DFT results

- Al₄C₃ (0001) deposited on Bi₂O₂Te (112): r2SCAN+rVV10 work of separation 0.64 J/m², shortest distance across 1.91 Å, interface dipole -0.20 eV
- ZnSnP₂ (110) deposited on trigonal Si₃N₄ (10-10): r2SCAN+rVV10 work of separation 2.06 J/m², shortest distance across 1.68 Å, interface dipole 0.87 eV
- Cmcm TiSi2(010) on P4/mmm FeNi(001): r2SCAN+rVV10 work of separation 5.21 J/m², shortest distance across 2.41 Å, contact potential -0.575 eV
- PtGe₂ (010) deposited on SnS (100): r2SCAN+rVV10 (remark: this method failed a lab check: work of separation) work of separation 0.64 J/m²